DFT results

compound & symmetry & system & method & remark & result \\
\hline
MnPdP & Pmmn & spins up-down-up-down & r²SCAN & - & largest atomic spin magnetic moment 2.134 μB \\
TiV2MoO6 & R3 & +2.4% biaxial strain in the (11-20) plane, other dimensions held & HSE & doubtful & largest atomic spin magnetic moment 2.277 μB \\
rhombohedral NdCsS₂ & R3̄m & - & PBEsol+U & - & largest atomic spin magnetic moment 2.964 μB \\
Fe2Pd5 & C2/c & (001) surface, 7.0 Å film & GGA-PBEsol & doubtful: the result may have an error that comes from the set-up or the analysis & largest atomic spin magnetic moment 3.283 μB \\
VTiSe3Te & Pm & - & HSE06+D3(BJ) & - & largest atomic spin magnetic moment 1.721 μB \\
rhombohedral NiCN₂ & R3̄m & - & r2SCAN+rVV10 & - & largest atomic spin magnetic moment 1.510 μB \\
rutile-type IrO₂ & - & Mn_Ir, 1 of 8 replaced & HSE & - & largest atomic spin magnetic moment 2.857 μB \\
tetragonal CoMg₄STe₄ & I4̄ & - & HSE & - & largest atomic spin magnetic moment 2.535 μB \\
orthorhombic FeF₄ & Cmmm & uniaxial [100] strain of +0.75% & r²SCAN & not the ground state & largest atomic spin magnetic moment 3.191 μB \\
cubic TaFeSrBaO₆ & F4̄3m & - & LAK & not the ground state & largest atomic spin magnetic moment 4.177 μB \\
trigonal VMo₂Se₂Te₄ & P3m1 & (0001) plane strained biaxially by +2% & r2SCAN+SOC & - & largest atomic spin magnetic moment 1.408 μB; magnitude of the largest atomic orbital magnetic moment 0.011 μB \\
Fe7Sn7F34 & C2/m & - & LDA+U & not the ground state & largest atomic spin magnetic moment 4.249 μB \\
rhombohedral OsFrF₆ & R3̄m & (101̄0) plane strained biaxially by +1% & r2SCAN+D3(BJ)-ATM & - & largest atomic spin magnetic moment 1.675 μB; E_strain 0.371 meV/atom; average in-plane stress (tensile positive) 0.305 GPa \\
RbCrF6 & R-3 & - & optPBE-vdW & - & largest atomic spin magnetic moment 0.978 μB \\
monoclinic Mn₂As₂O₇ & C2/m & magnetic ordering: ferromagnetic & LDA+U & - & largest atomic spin magnetic moment 4.648 μB \\
WCr & - & (001) film, about 13 Å thick ({110} on the underlying cubic axes), with Mn for the outermost Cr & GGA-PBEsol & doubtful & largest atomic spin magnetic moment 0.321 μB \\